Calculated properties

Within DFT (r2SCAN), henmilite Ca2Cu[B(OH)4]2(OH)4 [P-1] is found to have a C24 of 5.7 GPa, a C25 of 3.9 GPa, a C26 of 1.2 GPa, a C34 of -8.3 GPa, a C35 of 1.3 GPa and a C36 of -3.1 GPa.
AlVSbO6 [P4_2nm] was studied in r2SCAN+U and HSE06, where its C11 equals 326 GPa, its C12 equals 191 GPa, its C13 equals 158 GPa, its C33 equals 488 GPa, its C44 equals 147 GPa and its C66 equals 236 GPa.
Y6RuIr5 [Immm] was studied in DFT (r2SCAN), where its C44 equals 58.7 GPa, its C55 equals 48.4 GPa and its C66 equals 58.8 GPa.
RbVF4·2H2O [C2/c] was studied in r2SCAN+U, where its C11 equals 53.6 GPa, its C12 equals 20.5 GPa, its C13 equals 24.7 GPa, its C22 equals 32.8 GPa, its C23 equals 12.0 GPa and its C33 equals 39.6 GPa.
Mg(VO)2(PO4)2 [P2_1/c] was studied in r2SCAN+U, where its C46 equals 4.9 GPa.
Ca3Ga2Si4 [C2/m] was studied in DFT (r2SCAN), where its C11 equals 104 GPa, its C12 equals 41.3 GPa, its C13 equals 33.1 GPa, its C22 equals 141 GPa, its C23 equals 48.5 GPa and its C33 equals 122 GPa.
double perovskite strontium copper tellurate was studied in DFT (r2SCAN), where its C11 equals 258 GPa, its C12 equals 87.6 GPa, its C13 equals 94.0 GPa, its C33 equals 157 GPa, its C44 equals 43.6 GPa and its C66 equals 67.2 GPa.
In(TeO3)F [P2_1/c] was studied in r2SCAN+rVV10, where its C46 equals 7.8 GPa.
SrMg2Ni [Cmcm] was studied in DFT (r2SCAN), where its C44 equals 19.8 GPa, its C55 equals 22.3 GPa and its C66 equals 25.7 GPa.
Within DFT (r2SCAN), copper metagermanate [R-3] is found to have a C11 of 112 GPa, a C12 of 64.3 GPa, a C13 of 48.4 GPa, a C33 of 121 GPa, a C44 of 28.4 GPa and a C14 of 12.3 GPa.
C10H12CuN8S2 [P2_1/c] was studied in r2SCAN+rVV10, where its C44 equals 6.4 GPa, its C55 equals 5.2 GPa, its C66 equals 13.4 GPa, its C15 equals -2.4 GPa, its C25 equals -0.2 GPa and its C35 equals -1.3 GPa.
Hg2CdSe3 [Cc] was studied in r2SCAN+rVV10, where its C46 equals -6.3 GPa.
Within DFT (r2SCAN), SrMgCu [C2/m] is found to have a C11 of 45.9 GPa, a C12 of 25.5 GPa, a C13 of 17.2 GPa, a C22 of 56.1 GPa, a C23 of 19.9 GPa and a C33 of 46.9 GPa.
Mg2Pd3Au4 [C2/m] was studied in DFT (r2SCAN), where its C44 equals 50.3 GPa, its C55 equals 37.1 GPa, its C66 equals 55.2 GPa, its C15 equals 19.0 GPa, its C25 equals -2.8 GPa and its C35 equals -18.2 GPa.
YMg2Ga2 [I4/mmm] was studied in DFT (r2SCAN), where its C11 equals 110 GPa, its C12 equals 41.9 GPa, its C13 equals 32.9 GPa, its C33 equals 136 GPa, its C44 equals 50.1 GPa and its C66 equals 49.7 GPa.
La2NiSn3 [Cm] was studied in DFT (r2SCAN), where its C44 equals 41.7 GPa, its C55 equals 21.9 GPa, its C66 equals 31.7 GPa, its C15 equals 0.0 GPa, its C25 equals 9.6 GPa and its C35 equals -1.2 GPa.